Calculated properties

Task: estimate the r2SCAN meta-GGA result for Zn₅Pd (space group Cmmm).
Answer: interband contribution to ε_2 at 0.5 eV 40, interband contribution to ε_2 at 0.75 eV 19, interband contribution to ε_2 at 1 eV 9.4, interband contribution to ε_2 at 1.25 eV 17, interband contribution to ε_2 at 1.5 eV 21 and interband contribution to ε_2 at 2 eV 18

Task: estimate the r2SCAN meta-GGA result for Zr3Rh2Cu (space group P4/mmm).
Answer: interband contribution to ε_2 at 0.5 eV 97, interband contribution to ε_2 at 0.75 eV 63, interband contribution to ε_2 at 1 eV 48, interband contribution to ε_2 at 1.25 eV 37, interband contribution to ε_2 at 1.5 eV 19 and interband contribution to ε_2 at 2 eV 13